First-principles data

[r2SCAN+rVV10] SrPtSb (P-6m2): electric field gradient Vzz at Sr = -1.94 ×10²¹ V/m², quadrupole asymmetry parameter for strontium = 0.00, absolute value of eQV_zz/h at the strontium nucleus = 14.3 MHz, highest ν_NQR(Sr) = 2.38 MHz, electric field gradient Vzz at Sb = -4.89 ×10²¹ V/m², quadrupole asymmetry parameter for antimony = 0.00
[PET-OMAD-S (machine-learned potential)] Mo1 Nb1 Si4 (#12): frequency of the lowest Γ-point optical mode (negative values denote imaginary frequencies) = 189.0 cm^-1
[r2SCAN+rVV10] C10H6CuN4O4 (#14): NV (300 K) = 4.5e+20 cm⁻³, energy offset ΔE to the next same-spin valence band = 0.00 eV, separation of the valence-band edges of the two spin channels = 0.67 eV
[HSE06 hybrid DFT] Al2 Ga1 N4 Sc1 (#10): theoretical band gap = 2.95 eV
[r2SCAN+rVV10] Ce2GeAt2 (P-3m1): electric field gradient Vzz at Ge = 0.37 ×10²¹ V/m², quadrupole asymmetry parameter for germanium = 0.34, absolute value of eQV_zz/h at the germanium nucleus = 1.75 MHz, highest ν_NQR(Ge) = 0.289 MHz, electric field gradient Vzz at At = 6.51 ×10²¹ V/m², quadrupole asymmetry parameter for astatine = 0.01
[r2SCAN+rVV10] hexagonal Hf(10-11) grown on cubic MgAl2O4(110) (remark: this method failed a lab check: work of separation): work of separation (WoS) = 2.10 J/m2
[optB86b-vdW] C1 I2 Y2 (#164), 2D form, 1 monolayer: hole eff. mass (directional harmonic avg.) = 0.341 m0
[r2SCAN with HSE06 band edges] La2 Mg1 Ni1 O6 (#148), Mg_La, under the most favorable growth conditions for the defect: E_f(q = +1, EF = E_VBM) = 2.75 eV, E_f(q = -1, EF = E_VBM) = 4.01 eV